Within MACE-MPA-0 (machine-learned potential), cubic Pt4In5Ga3 (space group P-43m) is found to have a cell volume of 253.9 Å³ and a number of formula units Z of 1.